DFT results

1. SiC, O migration by the interstitial mechanism, 4H, charge 0: r²SCAN (remark: this method missed its lab check) barrier height for (0 0 1) in-plane migration 2.87 eV